Calculated properties

- Sc8RuBi2 (Immm): r²SCAN energy above the convex hull 117 meV/atom, E_coh 4.30 eV per atom, density of states at the Fermi energy 0.70 per eV per atom, Sommerfeld parameter γ from the bare DOS at E_F 18.1 mJ/(mol K²), ρ 5.80 g/cm^3, energy of formation including the spin-orbit interaction -0.359 eV per atom
- Au5CdAl2 (Immm, orthorhombic): r²SCAN energy above the convex hull 8 meV/atom, E_coh 3.46 eV per atom, density of states at the Fermi energy 0.30 per eV per atom, Sommerfeld parameter γ from the bare DOS at E_F 5.60 mJ/(mol K²), ρ 12.92 g/cm^3, energy of formation including the spin-orbit interaction -0.304 eV per atom
- Zr2CoB6 (Pbam, orthorhombic): r²SCAN energy above the convex hull 20 meV/atom, E_coh 6.68 eV per atom, density of states at the Fermi energy 0.16 per eV per atom, Sommerfeld parameter γ from the bare DOS at E_F 3.33 mJ/(mol K²), ρ 6.05 g/cm^3
- AgNi5Te8 (F-43m, cubic): r²SCAN energy above the convex hull 38 meV/atom, E_coh 3.33 eV per atom, density of states at the Fermi energy 0.62 per eV per atom, Sommerfeld parameter γ from the bare DOS at E_F 20.4 mJ/(mol K²), ρ 7.35 g/cm^3, energy of formation including the spin-orbit interaction -0.168 eV per atom
- La3Ag4Al4 (Immm, orthorhombic): r²SCAN energy above the convex hull 55 meV/atom, E_coh 3.79 eV per atom, density of states at the Fermi energy 0.75 per eV per atom, Sommerfeld parameter γ from the bare DOS at E_F 19.5 mJ/(mol K²), ρ 6.11 g/cm^3
- Fe7Zn (I4/mmm, tetragonal): r²SCAN energy above the convex hull 18 meV/atom, E_coh 4.25 eV per atom, density of states at the Fermi energy 0.64 per eV per atom, Sommerfeld parameter γ from the bare DOS at E_F 12.00 mJ/(mol K²), ρ 7.97 g/cm^3
- La2Pd3Si (Pmm2, orthorhombic): r²SCAN energy above the convex hull 41 meV/atom, E_coh 5.03 eV per atom, density of states at the Fermi energy 0.53 per eV per atom, Sommerfeld parameter γ from the bare DOS at E_F 7.50 mJ/(mol K²), ρ 7.76 g/cm^3
- Rh4Zn (I4/m, tetragonal): r²SCAN energy above the convex hull 29 meV/atom, E_coh 4.79 eV per atom, density of states at the Fermi energy 0.91 per eV per atom, Sommerfeld parameter γ from the bare DOS at E_F 10.70 mJ/(mol K²), ρ 11.61 g/cm^3
- Ti5Si (Cmmm, orthorhombic): r²SCAN energy above the convex hull 75 meV/atom, E_coh 4.96 eV per atom, density of states at the Fermi energy 0.73 per eV per atom, Sommerfeld parameter γ from the bare DOS at E_F 10.38 mJ/(mol K²), ρ 4.56 g/cm^3
- AuMo6Te6 (C2/m): r²SCAN+rVV10 energy above the convex hull 26 meV/atom, E_coh 4.43 eV per atom, density of states at the Fermi energy 0.32 per eV per atom, Sommerfeld parameter γ from the bare DOS at E_F 9.6 mJ/(mol K²), ρ 7.81 g/cm^3, energy of formation including the spin-orbit interaction -0.198 eV per atom
- HfCuAl2 (Cmcm): r²SCAN energy above the convex hull 71 meV/atom, E_coh 4.74 eV per atom, density of states at the Fermi energy 0.64 per eV per atom, Sommerfeld parameter γ from the bare DOS at E_F 6.00 mJ/(mol K²), ρ 7.74 g/cm^3, energy of formation including the spin-orbit interaction -0.380 eV per atom
- Ba7Au4Zn (Cm, monoclinic): r²SCAN energy above the convex hull 46 meV/atom, E_coh 2.99 eV per atom, density of states at the Fermi energy 0.68 per eV per atom, Sommerfeld parameter γ from the bare DOS at E_F 19.2 mJ/(mol K²), ρ 6.06 g/cm^3, energy of formation including the spin-orbit interaction -0.528 eV per atom